Computed values

When monoclinic In$_2$NiAgAu$_2$ [C2, monoclinic] is calculated with DFT-PBEsol, the DOS within ~0.2 eV of E$_F$ is 0.447 states/eV per atom.

When tetragonal GaRhSr$_2$N [P4/mmm, tetragonal] is calculated with DFT-PBEsol, the DOS within ~0.2 eV of E$_F$ is 0.585 states/eV per atom, the Voigt–Reuss–Hill shear modulus is 30.87 GPa, the E$_{VRH}$ is 80.67 GPa, the elastic stiffness c11 is 112.3 GPa, the elastic stiffness c12 is 13.69 GPa and the elastic stiffness c13 is 40.99 GPa.

When B2 PdY is calculated with DFT-HSE06, the DOS within ~0.2 eV of E$_F$ is 0.465 states/eV per atom and the mean carrier speed at the Fermi energy is 9.467 10⁵ m/s.

We ran r²SCAN+D3(BJ) on tetragonal Nb$_3$Se$_2$ [I4/mmm, tetragonal] ((001) biaxial strain, ε = +2%) and found that its DOS within ~0.2 eV of E$_F$ is 0.427 states/eV per atom, its elastic strain energy is 16.86 meV/atom and its avg. in-plane stress (+ = tension) is 7.076 GPa.

We ran HSEsol on a (0001)-oriented film of Co$_3$Nb (≈14 Å thick, Co → Ir substitution at the outermost Co sites) and found that its DOS within ~0.2 eV of E$_F$ is 0.502 states/eV per atom.

We ran DFT-PBEsol on tetragonal Co$_2$LaSiGe [I4mm, tetragonal] and found that its DOS within ~0.2 eV of E$_F$ is 0.801 states/eV per atom, its Voigt–Reuss–Hill shear modulus is 73.92 GPa, its E$_{VRH}$ is 185.9 GPa, its elastic stiffness c11 is 227.4 GPa, its elastic stiffness c12 is 80.66 GPa and its elastic stiffness c13 is 98.60 GPa.

When tetragonal AlGa$_6$Mg [P4/mmm, tetragonal] (at 10 gigapascals) is calculated with r²SCAN+rVV10, the DOS within ~0.2 eV of E$_F$ is 0.322 states/eV per atom.

When orthorhombic Cu$_2$Rh$_5$ [Immm, orthorhombic] (under uniaxial strain of +2.4% in the [001] direction, other dimensions fixed) is calculated with DFT-HSE06, the DOS within ~0.2 eV of E$_F$ is 0.765 states/eV per atom, the elastic strain energy is 8.157 meV/atom and the uniaxial tensile stress (negative in compression) is 7.942 GPa.

When cubic CoTi [Pm-3m, cubic] is calculated with DFT (LDA), the DOS within ~0.2 eV of E$_F$ is 1.191 states/eV per atom, the mean carrier speed at the Fermi energy is 3.215 10⁵ m/s, the spin polarisation near the Fermi level is 6.78 % and the maximum local spin moment is 0.700 μB.

We ran DFT-PBEsol on the (10-11) surface of Ag7Cu2 [R-3] (8.3 Å film) and found that its DOS within ~0.2 eV of E$_F$ is 0.287 states/eV per atom.

When orthorhombic Sc$_3$S [Cmcm, orthorhombic] (+1.5% [010] uniaxial strain) is calculated with r²SCAN-L, the DOS within ~0.2 eV of E$_F$ is 0.912 states/eV per atom.

When rhombohedral Y$_2$LaB$_6$ [R-3m, rhombohedral] (+3% (0001) biaxial strain, out-of-plane dimension fixed) is calculated with DFT (LDA), the DOS within ~0.2 eV of E$_F$ is 0.425 states/eV per atom.